rhombohedral MnONH (R3m, rhombohedral) / HSE06 / calculated band gap: 3.25 eV
trigonal Hg3Cd3S5Te (P3m1, trigonal) / PBE0 (remark: doubtful: the k-mesh, or the interpolation on it, may be too coarse) / calculated widest gap near the Fermi level: 0.394 eV / calculated gap between filled and empty levels: 0.394 eV
monoclinic Al7Pd4Mg3 (C2/m, monoclinic) / r2SCAN / mean Bader basin volume (Mg): 6.5 Å³ / mean Bader basin volume (Pd): 33.9 Å³ / mean Bader basin volume (Al): 11.8 Å³
monoclinic CaNaB5O9 (P2_1/c, monoclinic) / r2SCAN / bulk over shear modulus: 1.87 / longitudinal sound speed: 6.22 km/s / transverse sound speed: 3.48 km/s / mean sound speed: 3.87 km/s / Debye temperature: 530 K / minimum lattice thermal conductivity: 1.6 W/(m K)